- orthorhombic AuK (#63): PET-OMAD-S (machine-learned potential) cell volume V (Z = 4) 253.1 Å³
- tetragonal LiNaCl2 (#123): revPBE+D3(BJ) volume of the conventional unit cell 75.97 Å³, number of formula units Z 1
- WC-type NbN: RPBE+SOC unit cell volume 22.16 Å³, number of atoms in the cell 2
- Mo3S4Se2 (Cm): PET-OMat-S+D3(BJ) (machine-learned potential) unit-cell volume (18 atoms) 325.9 Å³, volume per atom 18.11 Å³
- trigonal Mg2CdO3 (#156): ωB97X unit cell volume 81.10 Å³, number of atoms in the cell 6, volume per atom 13.52 Å³
- tetragonal PdRh3Ac2Ge4 (#115): r²SCAN cell volume 199.9 Å³, number of formula units Z 1
- AgAlSiO4 (I-4): r²SCAN+rVV10 cell volume V 184.9 Å³, number of atoms in the cell 14, volume per atom 13.21 Å³
- orthorhombic VZrHfN3 (#44): PBEsol cell volume (Z = 2) 128.9 Å³
- cubic Pt2Sc (#227): LDA unit cell volume 399.7 Å³, number of formula units Z 8
- orthorhombic Ni6CoCa2P4 (#31): PBE unit cell volume (26 atoms) 347.6 Å³, volume per atom 13.37 Å³
- cubic Pb3SiGe4 (#215): PBEsol volume of the conventional unit cell 228.4 Å³, number of atoms in the cell 8, volume per atom 28.55 Å³
- orthorhombic Zr2PbBaO6 (#25): PBEsol volume of the unit cell 145.7 Å³, number of atoms in the cell 10
- orthorhombic Zn2IrBa (#63): r²SCAN conventional cell volume 368.6 Å³, number of atoms in the cell 16, volume per atom 23.04 Å³
- hexagonal NbTaTi2C4 (#186): r²SCAN volume of the unit cell 173.0 Å³, number of atoms in the cell 16
- Ba (I4/mmm): PBEsol cell volume V (2 atoms) 116.4 Å³
- tetragonal AlBa2Ge2 (#131): r²SCAN unit-cell volume (Z = 2) 290.8 Å³